Calculated properties

Task: estimate the r²SCAN result for tetragonal Rh8Ta (space group I4/mmm).
Answer: N_5d(EF) of Ta in states/(eV·Ta atom) 0.34 and N_4d(EF) of Rh in states/(eV·Rh atom) 0.95